Calculated properties

When Zn₄Cr₃O₁₃ (space group P-43m) is calculated with r2SCAN+U, the magnetic moment is 0.00 μB per atom.
We ran hybrid DFT (HSE06) on LuAuO₂ (space group R-3m) and found that its calculated minimum direct energy gap is 3.54 eV, its volumetric mass density is 10.62 g/cm³ and its E_compound − E_competing phases is 31 meV per atom.
When LuAlN₂ (space group P4/mmm) is calculated with DFT (PBEsol), the shear modulus (VRH average) is 165.5 GPa, the Young's modulus (Voigt–Reuss–Hill average) is 393.1 GPa, the elastic constant C11 is 436.8 GPa, the elastic constant C12 is 81.11 GPa and the elastic constant C13 is 107.6 GPa.
When LiMgIn (space group I4mm) is calculated with DFT (PBEsol), the volumetric mass density is 4.00 g/cm³ and the density of states at the Fermi energy is 0.29 per eV per atom.
We ran r2SCANh on ordered In₀.₅Al₀.₅P (space group Pna2₁) and found that its V/N is 22.8 A^3/atom.
When BeZnSTe (space group R3m) is calculated with DFT (PBEsol), the E_form is -0.46 eV per atom.
When Cs₄UO₅ (space group I4/m) is calculated with hybrid DFT (HSE06), the HSE06 bulk modulus is 16 GPa, the HSE06 shear modulus G is 8 GPa and the E (HSE06) is 21 GPa.
We ran DFT (r2SCAN) on BaHgO2 (space group R-3m) (-1.5% biaxial strain in the (0001) plane) and found that its elastic strain energy is 2.647 meV per atom and its half-trace of the in-plane stress tensor (compression negative) is -1.009 GPa.